DFT results

| Formula | Space group | Functional | Result |
|---|---|---|---|
| InCdBr3 | Pnma | DFT (PBEsol) | unit cell volume 579.2 Å³; number of formula units Z 4 |
| TaNO | I41md | MS0 | unit cell volume 157.5 Å³; number of formula units Z 4; volume per atom 13.13 Å³ |
| jadeite (NaAlSi2O6) | C2/c | r2SCAN+rVV10 | unit cell volume (40 atoms) 398.8 Å³; volume per atom 9.970 Å³ |
| Ta5Pd | P4/mmm, #123 | SevenNet-0 (machine-learned potential) | unit cell volume (Z = 1) 106.7 Å³ |